DFT results

Crystal  Symmetry  Theory  Result
ScCd₂Sn  P4/mmm  DFT (r2SCAN)  energy above the ground-state hull 0.0 meV atom⁻¹; cohesive energy Ec 2.72 eV atom⁻¹; N(EF) 0.31 per eV per atom; γ_bare 2.96 mJ/(mol K²); density 7.42 g/cm3; ΔEf with SOC -0.359 eV atom⁻¹
La₄Ru₂Pd  Fdd2  DFT (r2SCAN)  energy above the ground-state hull 32 meV atom⁻¹; cohesive energy Ec 5.05 eV atom⁻¹; N(EF) 0.61 per eV per atom; γ_bare 10.01 mJ/(mol K²); density 7.73 g/cm3
Fe₃Co  Pmma  DFT (r2SCAN)  energy above the ground-state hull 27 meV atom⁻¹; cohesive energy Ec 4.78 eV atom⁻¹; N(EF) 0.33 per eV per atom; γ_bare 3.08 mJ/(mol K²); density 8.20 g/cm3
Zn₂InCrS₅  P3m1  PET-OMat, harmonic, on a structure that the potential relaxed and DFT didn't  first phononic band gap edge ratio from a machine-learned interatomic potential (upper/lower, 1 when there is no gap) 1; zero-point vibrational energy (ZPVE) from a machine-learning interatomic potential 38.3 meV atom⁻¹; vibrational contribution to the entropy at T = 298 K (ML potential) 267.3 J/(mol K)